The (201̄) face of InGeS₃ (space group C2/m) (S-terminated, with InS beneath, from the bulk band edges) was studied in DFT-HSE06, where its conduction band minimum below the vacuum level equals 4.56 eV.
Within DFT-r2SCAN, GaIn₂Y₆ (space group P6̄2m) is found to have a Fermi-level density of states of 0.59 per eV per atom.
Within DFT-r2SCAN, alpha-Mg₄B₂S₆O₂₅ is found to have an E_above_hull of 0.0 meV/atom, a cohesive energy of 4.93 eV per atom and a volumetric mass density of 2.82 g cm⁻³.
stage-1 cesium graphite was studied in DFT-r2SCAN, where its shear modulus G equals 70.3 GPa, its Young's modulus equals 172 GPa, its transverse contraction ratio equals 0.22, its volumetric mass density equals 2.99 g cm⁻³, its bulk modulus equals 49.8 GPa and its elastic anisotropy index Aᵁ equals 59.
GaFe₄V₃ (space group R3̄m) was studied in DFT-r2SCAN, where its average volume per atom equals 12.6 Å^3/atom.
SnAg₂BeSe₄ (space group I4̄2m) was studied in DFT-HSE06, where its calculated bandgap energy equals 0.73 eV.
Within DFT-r2SCAN, CsCl-type AgLi (space group Pm3̄m) is found to have an intrinsic resistivity at 300 K of 7.7 micro-ohm cm.
Within DD-RSH-CAM, the Va(P) defect in LaSi₂P₆ (space group Cmc2₁) (on the 4a site, fractional coordinates 0, 0.08, 0.72) is found to have a (+/-) defect level above the top of the valence band of 0.73 eV, a (+/-) defect level below the bottom of the conduction band of 0.70 eV, a (-/2-) defect level above the top of the valence band of 0.80 eV, a (-/2-) defect level below the bottom of the conduction band of 0.63 eV, a (2-/3-) defect level above the top of the valence band of 1.12 eV and a (2-/3-) defect level below the bottom of the conduction band of 0.31 eV.
RbMnTiS3 (space group P-1) was studied in DFT-r2SCAN, where its E_above_hull equals 56 meV/atom, its cohesive energy equals 4.35 eV per atom and its volumetric mass density equals 3.47 g cm⁻³.
Within r²SCAN+rVV10, AlYBa₂S₅ (space group Cmc2₁) is found to have an electric field gradient Vzz at Y of 2.03 ×10²¹ V/m², an electric field gradient asymmetry η at the yttrium nucleus of 0.06, an electric field gradient Vzz at Al of -1.82 ×10²¹ V/m², an electric field gradient asymmetry η at the aluminum nucleus of 0.52, a magnitude of the Al quadrupole coupling constant of 6.44 MHz and a highest ν_NQR(Al) of 1.84 MHz.
In₃Ti (space group I4/mmm) was studied in PET-MAD-S 1.6 (machine-learned potential), where its elastic stiffness constant C44 equals 39.58 GPa, its Voigt-Reuss-Hill Poisson ratio ν_VRH equals 0.261, its polycrystalline longitudinal elastic wave velocity vl equals 4.008 km s⁻¹, its polycrystalline transverse sound velocity equals 2.279 km s⁻¹ and its θD from the mean sound velocity equals 273.4 K.
Hole-type charge carriers in iridium diphosphide (space group P2₁/c) was studied in HSE06+SOC, where its S at carrier concentration 1e+18 cm⁻³ and T = 600 K equals 597 uV/K, its S at carrier concentration 1e+19 cm⁻³ and T = 600 K equals 402 uV/K, its S at carrier concentration 1e+20 cm⁻³ and T = 600 K equals 226 uV/K and its S at carrier concentration 1e+21 cm⁻³ and T = 600 K equals 97 uV/K.